First-principles data

orthorhombic CaYCuS3 (space group Pnma) by DFT (r2SCAN) => electron DOS effective mass 0.84 m_e, effective density of states in the conduction band at 300 K 1.9e+19 per cm³, energy separation between the two lowest conduction bands 0.22 eV, mh* 1.3 m_e, mdh* 1.8 m_e, hole effective density of states (Nv) at 300 K 5.9e+19 per cm³
triclinic Rb2Li2SiO4 (space group P-1) by DFT (r2SCAN) => electron DOS effective mass 0.47 m_e, effective density of states in the conduction band at 300 K 8e+18 per cm³, energy separation between the two lowest conduction bands 1.85 eV, mh* 5.9 m_e, mdh* 9.2 m_e, hole effective density of states (Nv) at 300 K 7e+20 per cm³
pseudocubic Si3P4 (space group P-43m) by DFT (r2SCAN) => electron DOS effective mass 0.96 m_e, effective density of states in the conduction band at 300 K 2.3e+19 per cm³, energy separation between the two lowest conduction bands 0.00 eV, mh* 0.48 m_e, mdh* 1.3 m_e, hole effective density of states (Nv) at 300 K 3.8e+19 per cm³
YInS3 (space group P21/m) by r2SCAN+rVV10 => electron DOS effective mass 0.99 m_e, effective density of states in the conduction band at 300 K 2.5e+19 per cm³, energy separation between the two lowest conduction bands 0.17 eV, mh* 1.5 m_e, mdh* 1.9 m_e, hole effective density of states (Nv) at 300 K 6.6e+19 per cm³
tetragonal BaGd2Sc2O7 (space group P4_2/mnm) by DFT (r2SCAN) => electron DOS effective mass 1.5 m_e, effective density of states in the conduction band at 300 K 4.7e+19 per cm³, energy offset of the next same-spin conduction band 0.00 eV, mh* 4.9 m_e, mdh* 8.1 m_e, hole effective density of states (Nv) at 300 K 5.8e+20 per cm³
triclinic C14H16N2O6Zn (space group P-1) by r2SCAN+rVV10 => electron DOS effective mass 2.1 m_e, effective density of states in the conduction band at 300 K 7.8e+19 per cm³, energy separation between the two lowest conduction bands 0.07 eV, mh* 34 m_e, mdh* 13 m_e, hole effective density of states (Nv) at 300 K 1.2e+21 per cm³
triclinic CoMn2V3(PO4)6 (space group P1) by r2SCAN+U => electron DOS effective mass 6.0 m_e, effective density of states in the conduction band at 300 K 3.7e+20 per cm³, energy offset of the next same-spin conduction band 0.01 eV, mdh* 16 m_e, hole effective density of states (Nv) at 300 K 1.6e+21 per cm³, separation of the two highest valence bands in the VBM spin channel 0.19 eV
monoclinic EuHfSi2O7 (space group C2) by DFT (r2SCAN) => electron DOS effective mass 0.31 m_e, effective density of states in the conduction band at 300 K 4.4e+18 per cm³, energy offset of the next same-spin conduction band 0.41 eV, E_CBM(opposite spin) − E_CBM 0.19 eV, mdh* 42 m_e, hole effective density of states (Nv) at 300 K 6.9e+21 per cm³